Computed values

lanthanum scandate (P3m1) | SevenNet-0 (machine-learned potential) | unit-cell volume 71.28 Å³ | number of atoms in the cell 5
NeHg2Cl4 (I-4) | r2SCAN+rVV10 | unit-cell volume (14 atoms) 371.0 Å³ | volume per atom 26.50 Å³
Ta2S5 (Cmmm) | MACE-MPA-0 (machine-learned potential) | unit-cell volume 347.7 Å³ | number of formula units Z 2 | volume per atom 24.84 Å³
NiBTe3 (C2/m) | r2SCAN+rVV10 | unit-cell volume 448.2 Å³ | number of formula units Z 4
Mo4SSe3Te4 (Cm) | DFT-LDA | unit-cell volume 527.9 Å³ | number of formula units Z 2
Cd13Sb10 (P-1) | r2SCAN+rVV10 | unit-cell volume (46 atoms) 1288 Å³ | volume per atom 27.99 Å³
ZnPbTi4N2 (P-6m2) | CHGNet 0.3.0 (machine-learned potential) | unit-cell volume (8 atoms) 115.3 Å³ | volume per atom 14.41 Å³
Li3Pb (Fm-3m) | DFT (PBEsol) | unit-cell volume (Z = 4) 288.9 Å³ | volume per atom 18.06 Å³